Calculated properties

| Formula | Symmetry | Functional | Result |
|---|---|---|---|
| PdH6C4O4 | P21/m, #11 | r²SCAN+rVV10 | E_above_hull 184 meV per atom; cohesive energy Ec 4.64 eV/atom; density 2.30 g/cm^3 |
| Ba2CaWO6 | Fm-3m, #225 | r2SCAN | E_above_hull 0.0 meV per atom; cohesive energy Ec 6.19 eV/atom; density 6.65 g/cm^3; heat of formation with spin-orbit effects included -3.066 eV/atom |
| C9H13ClO4 | P21, #4 | r²SCAN+rVV10 | E_above_hull 193 meV per atom; cohesive energy Ec 4.56 eV/atom; density 1.50 g/cm^3 |
| Cs3VO2S2 | Imm2, #44 | r²SCAN+rVV10 | E_above_hull 76 meV per atom; cohesive energy Ec 4.28 eV/atom; density 3.70 g/cm^3 |
| Fr2MnVS4 | C2/c, #15 | r²SCAN+rVV10 | E_above_hull 14 meV per atom; density 4.62 g/cm^3; heat of formation with spin-orbit effects included -1.319 eV/atom |
| Na2PtF6 | P42/mnm | r2SCAN | E_above_hull 0.0 meV per atom; cohesive energy Ec 3.76 eV/atom; density 4.72 g/cm^3; heat of formation with spin-orbit effects included -2.321 eV/atom |
| Ca2TiMoO6 | P21/c, #14 | r²SCAN+U | E_above_hull 4 meV per atom; density 4.59 g/cm^3 |
| NaSc2PaO6 | R3, #146 | r2SCAN | E_above_hull 89 meV per atom; cohesive energy Ec 6.77 eV/atom; density 5.59 g/cm^3; heat of formation with spin-orbit effects included -3.521 eV/atom |